| compound | space group | theory | result |
|---|---|---|---|
| Ca2NiH4 | C2/c | DFT (r2SCAN) | energy above the convex hull 10 meV per atom; E_coh 3.16 eV atom⁻¹; ρ_calc 2.67 g/cm^3 |
| MoMnBa2O6 | R-3m | r2SCAN+U | energy above the convex hull 52 meV per atom; ρ_calc 6.06 g/cm^3 |